Calculated properties

[PBEsol+DMFT] VWBC [#31], 1 + 1 superlattice: electronic heat capacity coefficient γ = 2.836 mJ/(mol K²)
[PBEsol+DMFT] Sc3RhCo2 [#139], I4/mmm order with 56% unlike pairs: electronic heat capacity coefficient γ = 8.910 mJ/(mol K²)